Calculated properties

Crystal	Symmetry	Method	Result
GaNbSe2Te2	P-6m2	r2SCAN+D3(BJ)	cell volume 143.7 Å³; number of atoms in the cell 6
Ir3CoCe2B4C2	C222, No. 21	DFT (r2SCAN)	unit-cell volume (Z = 2) 295.2 Å³; volume per atom 12.30 Å³
SnSi4Ge2C	Cm, No. 8	r2SCAN+SOC	cell volume 307.1 Å³; number of formula units Z 2
MoPdTe4	P21/c	hybrid DFT (HSE06)	unit-cell volume 285.4 Å³; number of formula units Z 2; volume per atom 23.78 Å³
intermetallic CaAl2Bi2	R-3m, No. 166	DFT (PBEsol)	unit cell volume (hexagonal axes) 448.2 Å³; number of formula units Z 3
CsRbH2	R-3m	PET-OMat-S (machine-learned potential)	volume of the conventional unit cell (hexagonal axes, 12 atoms) 364.3 Å³
PbMn2F6 (lead manganese fluoride)	Pmn2_1, No. 31	r2SCAN+U	unit cell volume 280.6 Å³; number of formula units Z 2
HgCdSSe	R3m, No. 160	PBE+D3(BJ)	conventional cell volume (hexagonal axes) 327.3 Å³; number of atoms in the cell 12; volume per atom 27.27 Å³